Computed values

r²SCAN gives wurtzite beryllium sulfide (space group P6<sub>3</sub>mc, no. 186) a Be RMS displacement per axis at 298 K of 0.084 Å and a S RMS displacement per axis at 298 K of 0.070 Å.

r²SCAN and r²SCAN+rVV10 predicts that aluminum thiophosphate (space group P222, no. 16) (remark: signs depend on the cell's orientation) has a clamped-ion electro-optic coefficient r<sub>52</sub> of 0.21 pm/V, a clamped-ion electro-optic coefficient r<sub>41</sub> of 0.20 pm/V and a clamped-ion electro-optic coefficient r<sub>63</sub> of 0.19 pm/V.

GGA-PBEsol gives SrAu3Zn2 (space group P6/mmm) an average volume per atom of 19.5 Å3/atom.

r²SCAN gives ScNbZn<sub>6</sub> (space group P4/mmm, no. 123) a PDOS(E<sub>F</sub>) of scandium 3d orbitals per eV per atom of Sc of 1.26, a PDOS(E<sub>F</sub>) of niobium 4d orbitals per eV per atom of Nb of 1.50 and a PDOS(E<sub>F</sub>) of zinc 3d orbitals per eV per atom of Zn of 0.015.

MACE-MPA-0 (machine-learned potential) predicts that Ba<sub>2</sub>TiPbO<sub>6</sub> (space group Fm-3m, no. 225) has a min. optical phonon freq. at Γ (imag. as negative) of 47.31 1/cm.

r²SCAN predicts that CsUP<sub>3</sub>O<sub>11</sub> (space group P2<sub>1</sub>/c, no. 14) has an elastic stiffness constant C<sub>11</sub> of 102 GPa, an elastic stiffness constant C<sub>12</sub> of 19.3 GPa, an elastic stiffness constant C<sub>13</sub> of 36.7 GPa, an elastic stiffness constant C<sub>22</sub> of 45.8 GPa, an elastic stiffness constant C<sub>23</sub> of 30.7 GPa and an elastic stiffness constant C<sub>33</sub> of 67.8 GPa.

r²SCAN predicts that MoNi2Pt2 (space group C2/m) has a net magnetic moment μ of 0.00 μB/atom.

r²SCAN gives LaNi<sub>2</sub>GaSi (space group P4/nmm, no. 129) a 5d-projected electron count per La site in the occupied bands of 2.3, an occupied La 5d band center relative to the Fermi level of -2.72 eV, a 4f-projected electron count per La site in the occupied bands of 0.2, an occupied La 4f band center relative to the Fermi level of -1.82 eV, a 3d-projected electron count per Ni site in the occupied bands of 8.9 and an occupied Ni 3d band center relative to the Fermi level of -1.98 eV.